Computed values

* Zr2GeO2 (space group Pmma): DFT (r2SCAN) unit-cell volume (80 atoms) 1308 Å³
* Sn4Ti2SrBaO12 (space group I4mm): DFT (r2SCAN) conventional cell volume 524.7 Å³, number of atoms in the cell 40, volume per atom 13.12 Å³
* Hf5O2N5 (space group C2/m): DFT (r2SCAN) cell volume V (Z = 2) 278.6 Å³
* Ti3S3Se2Te (space group R3): r2SCAN+D3(BJ) unit cell volume (hexagonal axes) 580.3 Å³, number of formula units Z 3
* LiAlS2 (space group P-3m1): SCAN+rVV10 volume of the conventional unit cell 62.41 Å³, number of atoms in the cell 4, volume per atom 15.60 Å³
* WHf2O7 (space group P2_1): r2SCAN+rVV10 unit-cell volume (80 atoms) 944.8 Å³
* Cu2Tl2STe (space group Amm2): SCAN unit-cell volume 325.8 Å³, number of formula units Z 2
* GaBi2Zr3 (space group Cmcm): DFT-PBEsol unit cell volume (Z = 4) 555.6 Å³, volume per atom 23.15 Å³
* Tc2La2O7 (space group Fd-3m): DFT (r2SCAN) conventional cell volume 1176 Å³, number of atoms in the cell 88, volume per atom 13.36 Å³
* SnTiSrBaO6 (space group I-4): DFT-PBE unit cell volume 269.4 Å³, number of formula units Z 2, volume per atom 13.47 Å³
* CdCaPH (space group P6_3mc): DFT (r2SCAN) unit cell volume (Z = 2) 152.7 Å³
* RhVTa2 (space group P4/mmm): PET-OMat-S (machine-learned potential) unit cell volume 63.70 Å³, number of atoms in the cell 4
* Ta3Sc2N7 (space group C2/m): DFT (r2SCAN) unit cell volume (Z = 2) 355.4 Å³
* Pt2FeSc (space group C2/m): DFT (r2SCAN) volume of the unit cell (8 atoms) 122.6 Å³
* α-PbO2-type GeO2 (space group Pbcn): PET-MAD-S 1.6 (machine-learned potential) unit cell volume (12 atoms) 109.6 Å³
* YCu2Ga2 (space group Fmmm): DFT-PBEsol unit cell volume (Z = 4) 331.5 Å³
* Mo4TiS8 (space group F-43m): DFT (r2SCAN) volume of the unit cell (52 atoms) 953.2 Å³
* Ta3NbPt5 (space group Imm2): PET-OMat-S (machine-learned potential) volume of the unit cell (Z = 2) 298.3 Å³, volume per atom 16.57 Å³
* Zr3Li (space group Cmcm): DFT (r2SCAN) conventional cell volume 351.3 Å³, number of formula units Z 4
* Al3CdSr2 (space group R-3m): DFT (r2SCAN) cell volume V (hexagonal axes) 440.5 Å³, number of formula units Z 3
* Pb2Sn2SeTe3 (space group Cmmm): DFT-PBEsol volume of the conventional unit cell 497.6 Å³, number of formula units Z 2
* RbGdS2 (space group R-3m): r2SCAN+rVV10 cell volume (hexagonal axes) 330.8 Å³, number of atoms in the cell 12
* MnNaP (space group Pnma): DFT (r2SCAN) volume of the unit cell 214.3 Å³, number of atoms in the cell 12
* In2AsN (space group Pna2_1): r2SCAN+rVV10 volume of the conventional unit cell 333.0 Å³, number of formula units Z 4
* C15 Mn2Zr (space group Fd-3m): DFT-PBEsol unit cell volume (Z = 8) 332.2 Å³
* TiZrH2 (space group Pmmm): DFT (r2SCAN) volume of the conventional unit cell 46.08 Å³, number of atoms in the cell 4, volume per atom 11.52 Å³
* MoThRa2O6 (space group Fm-3m): hybrid DFT (HSE06) unit-cell volume 650.4 Å³, number of atoms in the cell 40
* Pb7Se6Te (space group C2/m): PET-OMat-S (machine-learned potential) volume of the unit cell (Z = 2) 861.3 Å³
* BiPdLa (space group F-43m): DFT (r2SCAN) unit cell volume (12 atoms) 333.4 Å³, volume per atom 27.78 Å³
* GaRhLi2 (space group F-43m): optB88-vdW volume of the unit cell 213.6 Å³, number of formula units Z 4
* orthorhombic ZnCu2GeS4: PET-OMAD-S (machine-learned potential) volume of the unit cell 290.6 Å³, number of atoms in the cell 16, volume per atom 18.16 Å³
* AlCo2Fe2 (space group R-3m): DFT-PBEsol unit-cell volume (hexagonal axes, 15 atoms) 167.0 Å³